Calculated properties

Ca2YHfBi4 (P2/m, no. 10)
functional: r2SCAN+rVV10
states at the Fermi level: 0.28 per eV per atom

Sr6PS2Br3 (C2/m, no. 12)
functional: r2SCAN+rVV10
states at the Fermi level: 0.36 per eV per atom

MgHfZr4 (P2_1/m, no. 11)
functional: r2SCAN
states at the Fermi level: 1.12 per eV per atom

AuNb2S6 (C2/m, no. 12)
functional: r2SCAN+rVV10
states at the Fermi level: 0.22 per eV per atom